Calculated properties

## Si$_2$GeC$_3$ (Cm)
SCAN results
remark: doubtful: it includes the strain energy of another functional's geometry
mixing energy relative to SiC and GeC in the P63mc structure: 8.676 meV/atom